When Cd2Sb2O7 (space group Fd-3m) is calculated with DFT-r2SCAN, the unit cell volume is 1092 Å³, the number of atoms in the cell is 88 and the volume per atom is 12.41 Å³.

When Mg$_3$P$_2$ (trimagnesium diphosphide) (space group P$\bar{3}$m1) is calculated with PET-OMat-S (machine-learned potential), the unit cell volume (Z = 1) is 98.18 Å³.

We ran DFT-PBEsol on MgCuW$_2$O$_8$ (space group P2) and found that its unit cell volume is 129.9 Å³ and its number of atoms in the cell is 12.

When TaSbO$_5$ (space group Cmcm) is calculated with DFT-PBE, the unit cell volume is 394.9 Å³, the number of formula units Z is 4 and the volume per atom is 14.10 Å³.